Computed values

[GW (G0W0@r²SCAN)] Al2Si2O7 (C2/c): calculated least direct gap = 8.87 eV, quasiparticle weight at valence top = 0.82, quasiparticle weight at conduction bottom = 0.87
[r²SCAN+rVV10] Br6 Fr2 Sb1 Tl1 (#225): electrons per atom (filled shells, Br 4p) = 5.5, band centre from the valence band top (filled shells, Br 4p) = -3.29 eV
[r2SCAN meta-GGA] Au3 Pt1 Ti8 (#123): states at the Fermi level = 0.43 per eV per atom
[r²SCAN with HSE06 band edges] K1 Mg1 O9 P3 (#188), lithium substitutional on magnesium, in the growth that favours it most (remark: further charges may be stable): formation energy with Fermi level at valence band top (charge 0) = 1.35 eV, formation energy with Fermi level at valence band top (charge -1) = 3.21 eV
[r²SCAN with HSE06 band edges] Ca1 Cu2 S2 (#164), fluorine substitutional on sulfur, in the growth that favours it most: formation energy with Fermi level at valence band top (charge +1) = 0.67 eV, formation energy with Fermi level at valence band top (charge 0) = 2.62 eV, formation energy with Fermi level at valence band top (charge -1) = 4.15 eV
[r2SCAN meta-GGA] Ga1 Pd4 Si3 Sr2 (#115): permittivity at 633 nm (ε1) = -13, permittivity at 633 nm (ε2) = 14
[r2SCAN meta-GGA] Ag3 Ga2 Sc4 (#12): mean Bader charge (Sc) = 1.43 e, mean Bader charge (Ag) = -1.03 e, mean Bader charge (Ga) = -1.31 e
[r²SCAN+rVV10] Al1 Se2 Te1 Y4 (#10): shear modulus = 38.4 GPa, Young's modulus = 96.9 GPa, Poisson ratio = 0.26, density = 5.34 g/cm³, hydrostatic bulk modulus = 68.0 GPa, universal anisotropy index = 1.7
[r2SCAN meta-GGA] Bi5 In2 O12 (#12): shear modulus = 34.8 GPa, Young's modulus = 94.6 GPa, Poisson ratio = 0.36, density = 8.86 g/cm³, hydrostatic bulk modulus = 113 GPa
[r2SCAN meta-GGA] Al4 Ni1 Sc1 (#11): shortest distance between two atoms = 2.302 Å
[r2SCAN meta-GGA] Ce2(CN2)N2 (P-3m1), at 300 K: median speed (heat carriers) = 2.9 km/s
[r²SCAN+rVV10] melt-quenched amorphous Sb₃₃Ge₃₂Te₃₅ (remark: a learned potential made the glass; its conductivities tend to be high): Cahill-Pohl minimum thermal conductivity at 300 K = 0.30 W/(m K), Cahill-Pohl minimum thermal conductivity at high temperature = 0.31 W/(m K), longitudinal speed of sound = 2.62 km/s, transverse speed of sound = 1.45 km/s
[HSE06 hybrid DFT] CrAlSe3 (P21/m), sheet, 1 layer: calculated band gap = 1.68 eV
[HSE06 hybrid DFT] NaSr2CeS4 (P2/m): calculated band gap = 2.64 eV
[HSE06 hybrid DFT] Cu3 La3 Sb4 (#220), antimony 3d5/2 core state: binding energy from the valence band top = 524.53 eV
[r2SCAN meta-GGA] F8 Sc2 Zn1 (#12): energy above hull = 35 meV/atom, cohesive energy = 5.27 eV/atom, density = 3.83 g/cm³